Simulation summary

[PBEsol+DMFT] Ta3TiRu2Rh2Co4Al4 [Fmm2]: electronic heat capacity coefficient γ = 67.15 mJ/(mol K²)
[PBEsol+DMFT] NiAs-type titanium monoselenide (TiSe), under biaxial strain of -2% in the (11-20) plane: electronic heat capacity coefficient γ = 4.102 mJ/(mol K²)
[PBEsol+DMFT] CuPtMo2 [Pmm2, #25]: electronic heat capacity coefficient γ = 6.432 mJ/(mol K²)
[PBEsol+DMFT] Ga2AlCo3 [P-3m1, #164]: electronic heat capacity coefficient γ = 9.228 mJ/(mol K²)
[PBEsol+DMFT] Rh4Cr [I4/m, #87], +0.5% strain applied along the [100] axis: electronic heat capacity coefficient γ = 32.790 mJ/(mol K²)
[PBEsol+DMFT] Al3NbCN3 [P3m1, #156]: electronic heat capacity coefficient γ = 5.048 mJ/(mol K²)
[PBEsol+DMFT] Al2Ti6O, film, in (0001) orientation,, approximately 9 Å thick, indexed in the ordered unit cell, with Hf on the outermost Ti sites: electronic heat capacity coefficient γ = 21.258 mJ/(mol K²)
[PBEsol+DMFT] Ti2VMo2 [R-3m]: electronic heat capacity coefficient γ = 20.645 mJ/(mol K²)
[PBEsol+DMFT] Nb5Fe [P4/mmm], +0.8% biaxial strain in the (001) plane: electronic heat capacity coefficient γ = 20.214 mJ/(mol K²)
[PBEsol+DMFT] Rh4La2Si4ON [P4/nmm, #129], (2,2) superlattice: electronic heat capacity coefficient γ = 11.75 mJ/(mol K²)
[PBEsol+DMFT] Nb2Ta2CN3 [Pm]: electronic heat capacity coefficient γ = 8.552 mJ/(mol K²)
[PBEsol+DMFT] AgCu4Pd [F-43m, #216]: electronic heat capacity coefficient γ = 6.108 mJ/(mol K²)
[PBEsol+DMFT] Zn3Rh4Sb [I4/mmm, #139]: electronic heat capacity coefficient γ = 3.568 mJ/(mol K²)
[PBEsol+DMFT] rock-salt TiN [Fm-3m], +1% biaxial strain in the (111) plane: electronic heat capacity coefficient γ = 2.416 mJ/(mol K²); vs experiment: unstrained TiN (B1, Fm-3m): Sommerfeld coefficient = 3.3 mJ/(mol K²) (low-temperature specific heat)
[PBEsol+DMFT] PtMn2W [P4/mmm, #123], [110] axis strained by +1.6%, remaining dimensions unchanged: electronic heat capacity coefficient γ = 30.424 mJ/(mol K²)
[PBEsol+DMFT] NiPtIr2 [I-4m2, #119], under biaxial strain of -0.75% in the (001) plane: electronic heat capacity coefficient γ = 14.324 mJ/(mol K²)
[PBEsol+DMFT] Al4Ni2CoTi [P4/mmm, #123]: electronic heat capacity coefficient γ = 11.824 mJ/(mol K²)
[PBEsol+DMFT] RuBa3O5 [Immm, #71]: electronic heat capacity coefficient γ = 63.414 mJ/(mol K²)
[PBEsol+DMFT] CuBa2O3 [Immm, #71], under biaxial strain of +1.5% in the (001) plane: electronic heat capacity coefficient γ = 1.932 mJ/(mol K²)
[PBEsol+DMFT] ZrCoPt2 [I4/mmm], (100) surface, 3.9 Å film: electronic heat capacity coefficient γ = 36.764 mJ/(mol K²)
[PBEsol+DMFT] Fe2Sc4O [I4/mmm, #139]: electronic heat capacity coefficient γ = 49.693 mJ/(mol K²)
[PBEsol+DMFT] TiErGe, film, in (001) orientation,, around 8 angstroms thick, outermost erbium swapped out for gadolinium: electronic heat capacity coefficient γ = 8.883 mJ/(mol K²)
[PBEsol+DMFT] PbSr2RhO5 [Immm]: electronic heat capacity coefficient γ = 11.358 mJ/(mol K²)
[PBEsol+DMFT] LaCoRh [Imma], on the lattice of LaIrRh: electronic heat capacity coefficient γ = 12.711 mJ/(mol K²)
[PBEsol+DMFT] GaRhLa (100) surface [P4/nmm, #129], 8.6 Å thick: electronic heat capacity coefficient γ = 4.371 mJ/(mol K²)
[PBEsol+DMFT] VTiO4 [Pmn2_1, #31]: electronic heat capacity coefficient γ = 31.572 mJ/(mol K²)
[PBEsol+DMFT] Co3Mo2Si4 [Imm2, #44]: electronic heat capacity coefficient γ = 22.239 mJ/(mol K²)
[PBEsol+DMFT] Cr3Ir [Pm-3n]: electronic heat capacity coefficient γ = 22.160 mJ/(mol K²)
[PBEsol+DMFT] AlMn3V2 [P4/mmm, #123]: electronic heat capacity coefficient γ = 42.732 mJ/(mol K²)
[PBEsol+DMFT] PtIrNiV [Pmmm, #47]: electronic heat capacity coefficient γ = 13.704 mJ/(mol K²)
[PBEsol+DMFT] layered MoLiO2 [R-3m, #166]: electronic heat capacity coefficient γ = 2.572 mJ/(mol K²)
[PBEsol+DMFT] AlMoW4 [P4/mmm, #123]: electronic heat capacity coefficient γ = 18.420 mJ/(mol K²)